Pb4FeSb6S14 [P21/c]; BLYP (remark: it relaxed far from the starting structure); m_spin(Fe): 3.26 Bohr magnetons
Rb2MnZr3O8 [R3m]; r2SCAN+U; energy above hull (E_hull): 58 meV/atom; volumetric mass density: 4.21 g cm⁻³
In4Se3 [Pnnm], T/K = 300; r2SCAN+rVV10; median group speed of heat-carrying modes in the direction of poorest heat conduction: 1.1 km/s; median lifetime of the phonons responsible for heat conduction along the hardest heat-flow direction: 19 ps
La2Zn6Ge3 [P-62m]; r2SCAN; modulus of rigidity (G): 57.3 GPa; Young's modulus (Y): 140 GPa; Poisson's coefficient ν: 0.22; volumetric mass density: 6.99 g cm⁻³; modulus of hydrostatic compression: 82.1 GPa; universal anisotropy index A^U: 0.01
Rb2Cd(SeO3)2 [R-3m], O vacancy; r2SCAN with HSE06 band edges; (2+/+) double donor level above the valence band: 0.90 eV; (2+/+) double donor level below the conduction band: 4.54 eV; (+/0) donor level above the valence band: 2.28 eV; donor ionization energy (+/0): 3.16 eV; acceptor ionization energy (0/−): 4.66 eV; (0/−) acceptor level below the conduction band: 0.79 eV
HfV2O6 [Cm]; r2SCAN+U; net magnetization: 0.00 μ_B/atom
Li3Cu8(01-1) slab [P-1]; r2SCAN; vacuum work function: 3.08 eV
InGaAlP3 [P63mc]; r2SCAN; wavenumber of the lowest-lying optical phonon at the Brillouin zone centre (negative if imaginary): 40.31 cm⁻¹; average electronic part of the relative permittivity: 8.650; directionally averaged long-wavelength refractive index: 2.941
Ir2In3(0001) slab [P-3m1], 11.0 Å thick film; WC; average DOS within approximately ±0.2 eV of the Fermi level: 0.562 states/eV per atom
C12H11BrN2O2 [P-1]; r2SCAN+rVV10; principal EFG component Vzz at the Br site: 75.3 ×10²¹ V/m²; EFG asymmetry (Br): 0.12; unsigned quadrupole coupling constant (QCC) of Br: 562 MHz; highest ν_NQR(Br): 282 MHz
Ca2AgC [Cmcm]; PET-MAD-S 1.6 (machine-learned potential); Voigt–Reuss–Hill shear modulus: 17.85 GPa; modulus of elasticity (Hill average): 47.35 GPa; max. Γ phonon freq. (computed cell): 444.4 cm⁻¹; isotropic Poisson ratio (VRH): 0.326; polycrystalline longitudinal sound velocity: 4.254 km/s; isotropic aggregate VS: 2.161 km/s
brookite TiO2, (001)-plane biaxial strain: +1.5%; Buckingham (force field); strain energy: 4.234 meV/atom; average in-plane normal stress (+ tensile, − compressive): 4.240 GPa
TaRhFe [P63/mmc]; PET-OMat-S (machine-learned potential) (remark: without LO-TO splitting); top zone-centre optical mode: 272 cm⁻¹
ruarsite (RuAsS) [P21/c], neutral S vacancy; r2SCAN; change in net magnetic moment per vacancy: 0.00 Bohr magnetons
Au4In7Cu [P-43m]; PET-OMAD-S (machine-learned potential); bulk modulus B: 73 GPa
Mn5Ir [Amm2]; r2SCAN; Mn-site μ_spin magnitude (incl. SOC): 3.67 Bohr magnetons; Ir-site μ_spin magnitude (incl. SOC): 0.14 Bohr magnetons
lithium niobate-type MgTiO3, interstitial H atom; r2SCAN with HSE06 band edges; photoluminescence linewidth at 300 K for recombination of a valence-band hole with the defect in charge state 0: 0.65 eV
C11H12O5S [P-1]; r2SCAN+rVV10; modulus of rigidity (G): 5.8 GPa; Young's modulus (Y): 15.4 GPa; Poisson's coefficient ν: 0.33; volumetric mass density: 1.59 g cm⁻³; modulus of hydrostatic compression: 13.4 GPa; universal anisotropy index A^U: 3.2
SrMoF5 [C2/c]; r2SCAN+U; dE_g/dP: 23.3 meV/GPa; calculated band-gap deformation potential dE_g/d ln V: -1.54 eV; calculated hydrostatic deformation potential of the lowest direct gap (dE/d ln V): -1.54 eV; logarithmic derivative of the magnetic moment with respect to volume: 0.05; modulus of hydrostatic compression: 66.0 GPa
Mg2TaN3(100) slab [C2/c], MgN-terminated, with TaN beneath; r2SCAN; calculated surface electronic gap: 1.78 eV
LiCrBr4 [P2/m], freestanding sheet, 1-layer-thick film; PBEsol+SOC; largest on-site spin moment: 2.923 Bohr magnetons; maximum on-site orbital magnetic moment (absolute value): 0.031 Bohr magnetons
Sn3TeSeS [P21/m]; r2SCAN with spin–orbit coupling (remark: The undoped crystal's own electrons and holes change the coefficient by 10 μV/K or more up to 10¹⁹ per cm³ at 600 K and up to 10¹⁹ at 900 K, and the second set's often at heavier doping and lower temperature too. Those values, of which some even have their sign reversed, hang on the gap, and on giving electrons and holes the same relaxation time. r2SCAN usually makes a gap too narrow. HSE06 gives these bands a gap of 0.54 eV); S_undoped(300 K) with DOS scattering: -461 μV/K; S_undoped(600 K) with DOS scattering: -307 μV/K; S_undoped(900 K) with DOS scattering: -230 μV/K
Ca2LaPt2 [P21/m]; r2SCAN; worst-axis ρ0λ: 45.8 ×10⁻¹⁶ Ω m²
Ba2Zn(BO3)2 [C2/m]; r2SCAN; bulk modulus B: 84 GPa